{"formula": "rhombohedral InTe", "sg": "R-3m", "case": "-1.6% equibiaxial strain in (0001)", "xc": "r2SCAN+D3(BJ)", "strain normal to the (0001) plane [%]": 1.062}
{"formula": "trigonal Ga2In2As3Sb", "sg": "P3m1", "case": "-1% equibiaxial strain in (0001)", "xc": "r²SCAN", "strain normal to the (0001) plane [%]": 0.434}
{"formula": "trigonal Sc3N2", "sg": "P-3m1", "case": "+1% equibiaxial strain in (0001)", "xc": "r²SCAN", "strain normal to the (0001) plane [%]": -0.364}
{"formula": "α-Li3Sb", "case": "+1.2% equibiaxial strain in (0001)", "xc": "GGA-PBEsol", "strain normal to the (0001) plane [%]": -0.047}